DFT results

[PBEsol] Al3ScN4 in R3m, rhombohedral: volume = 11 Å³/atom
[r2SCAN+rVV10] orthorhombic Ag2SeO4(011) on a cubic VFeSb(110) substrate: work of separation = 3.32 J/m², shortest distance across = 1.71 Å, interface dipole = 1.87 eV
[r2SCAN+rVV10 shifted to the HSE06 gap] NpCa2K3Se6 in C2/m, monoclinic: refractive index at 589 nm (at 16° from a) = 2.38, refractive index at 589 nm (at 34° from c) = 2.47, refractive index at 589 nm (along b) = 3.29
[LDA] CsNa2F3 in Immm: mean electron effective mass = 0.57 m_e
[r2SCAN+rVV10] SnRb2SbH in P21/m, monoclinic: rms displacement along one axis at 0 K (Rb) = 0.057 Å, rms displacement along one axis at 0 K (Sn) = 0.047 Å, rms displacement along one axis at 0 K (Sb) = 0.047 Å, rms displacement along one axis at 0 K (H) = 0.161 Å
[r²SCAN] ZnPtSr2N in P21/m, monoclinic: bulk modulus = 57 GPa
[r²SCAN] LaPd4In3 in R-3m: interband ε2 (3 eV) = 8.5, interband ε2 (5 eV) = 5.4
[r2SCAN + SOC] Ag2CeCs2Se4 in C2/m, monoclinic: valence spin splitting = 0.00 meV, valence spin splitting coefficient α = 0.00 eV Å, conduction spin splitting = 0.00 meV, conduction spin splitting coefficient α = 0.00 eV Å
[HSE06 with r2SCAN's spin-orbit shift] HfSSe/ZrSSe heterobilayer: calculated lower sheet's gap = 1.376 eV, calculated upper sheet's gap = 1.411 eV
[HSE06] Ba16YAg8Sc7O32 in I4/mmm: calculated band gap = 3.2 eV
[r²SCAN] V3S5 in P1, triclinic: net magnetic moment = 0.0 μB/atom
[r²SCAN] GaIr2Ge in P21/c, monoclinic, (2,2) superlattice: density = 14.55 g/cm³, mean distance to the nearest neighbour = 2.503 Å, lattice constant a = 6.107 Å, lattice constant b = 6.676 Å, lattice constant c = 5.899 Å, β of the conventional cell = 90.02 °
[r2SCAN+rVV10] USr3S6 in R-3c, rhombohedral, 300 K: median free path (heat carriers) = 20 nm, median speed (heat carriers) = 2.0 km/s, median lifetime (heat carriers) = 8.1 ps
[r2SCAN+U] colquiriite-type CrCaLiF6, 300 K: cubic forces at classical thermal displacements percent of harmonic = 19, four phonon percent of heat carrying phonons scattering = 8, tunnelling percent of conductivity = 14
[r2SCAN with HSE06 band edges] Ba8Al10O5(BO3)12 in P-1, Dy on Ba's site, site 2i at 0.3 0.93 0.85, in the growth that favours it most: formation energy with Fermi level at valence band top (charge +1) = -3.16 eV, formation energy with Fermi level at valence band top (charge -1) = 8.14 eV
[r²SCAN] TaHf3N2 in Cmcm, orthorhombic: states at the Fermi level per eV per atom of its element (Hf 5d) = 0.39, states at the Fermi level per eV per atom of its element (Ta 5d) = 0.54, states at the Fermi level per eV per atom of its element (N 2p) = 0.093
[r²SCAN] Zr2AuGe2 in P4/mbm: calculated band gap with spin-orbit coupling = 0.00 eV
[r²SCAN] TaCoRu2 in P4/mmm: formation energy = -0.2 eV/atom
[r2SCAN+rVV10] wurtz-kesterite SnCoLi2S4, Ni_Li center (site 2 of 2), 1-in-8 replacement: substitution energy = 2.3 eV
[r2SCAN with the coupling to phonons] Ti2NbAlC2 in P63/mmc: Sommerfeld coefficient γ in r2SCAN = 7.50 mJ/(mol K²)
[r²SCAN] Eu2Co4AsP3 in Amm2 (remark: doubtful: it relaxed to a cell whose proportions differ from the given one's by over 8%): lowest optical phonon at the zone centre (negative if imaginary) = 93.45 cm⁻¹
[HSE06 + SOC] HfLa2N2S2 in I4/mmm, tetragonal: undoped Seebeck coefficient with scattering by density of states (900 K) = -24 μV/K
[PBEsol] YSi2TaO8 in I-4m2, tetragonal: volume = 11 Å³/atom
[r²SCAN] Pt4Ni5 in I4/mmm, tetragonal: sizes of spin moments (with spin-orbit coupling, Ni) = 0.97 μB, sizes of spin moments (with spin-orbit coupling, Pt) = 0.34 μB, net spin moment (with spin-orbit coupling) = 5.85 μB per formula unit